First-principles data

1. Ba$_{3}$Sb$_{4}$ (Fdd2): r2SCAN+rVV10 11 component of the elastic stiffness tensor in Voigt notation 49.1 GPa, 12 component of the elastic stiffness tensor in Voigt notation 23.0 GPa, 13 component of the elastic stiffness tensor in Voigt notation 17.2 GPa, 22 component of the elastic stiffness tensor in Voigt notation 56.1 GPa, 23 component of the elastic stiffness tensor in Voigt notation 17.6 GPa, 33 component of the elastic stiffness tensor in Voigt notation 56.8 GPa
2. BAs, Cl migration by the interstitial mechanism, zinc-blende, charge +1: HSE06 hybrid DFT (remark: this method missed its lab check) migration energy for three-dimensional diffusion 1.72 eV